{"compound": "Ti5Al2CN2", "space_group": "R-3m", "method": "DFT (r2SCAN)", "G-modulus [GPa]": 131, "Young's modulus E [GPa]": 312}
{"compound": "ScAuSn(100) with a LaRh(010) overlayer", "method": "r2SCAN+rVV10 with HSE06 band edges", "remark": "this method failed a lab check: a barrier's change between two metals on one substrate", "Φ_Bn [eV]": 0.293, "Φ_Bp [eV]": -0.137}
{"compound": "LaMgPtAl", "space_group": "Amm2", "method": "DFT (r2SCAN)", "occupation n_3p per Al atom": 2.4, "E_F-referenced center of mass of the occupied Al 3p partial DOS [eV]": -2.61}
{"compound": "Cr2WF8", "space_group": "P-1", "system": "at 300 kelvin", "method": "r2SCAN+U", "κ_L [W/(m·K)]": 2.8, "isotopically pure lattice thermal conductivity [W/(m·K)]": 2.8, "lattice thermal conductivity at a crystallite size of 100 nm [W/(m·K)]": 2.4, "phonon thermal diffusivity [mm²/s]": 1.0, "C_V [MJ/(m³ K)]": 2.70, "heat-capacity-weighted anharmonic linewidth-to-frequency ratio in percent": 5.2}
{"compound": "Sc4Sn3", "space_group": "I-43d", "method": "DFT (r2SCAN)", "atomic volume [Å^3/atom]": 23.9}
{"compound": "CaMg5Sb4", "space_group": "P-3m1", "method": "HSEsol", "computed direct gap E_g,dir [eV]": 1.837}
{"compound": "Sr2Ca2Ru4SiGe3", "space_group": "I4mm", "system": "(001) in-plane biaxial strain of +2.4%, no out-of-plane cell relaxation", "method": "DFT (PBEsol)", "lowest Γ-point phonon frequency excluding acoustic modes (imaginary reported as negative) [cm⁻¹]": 94.78}
{"compound": "Sn2GeTe2Se2", "space_group": "C2/m", "method": "optPBE-vdW", "remark": "doubtful: this method may have relaxed the cell to another structure than the given one", "electronic density of states near the Fermi level (within about 0.4 eV) [states/eV per atom]": 0.255, "excess enthalpy over a mechanical mixture of C2/m Sn2GeTe4 and C2/m Sn2GeSe4 [meV per atom]": -0.338}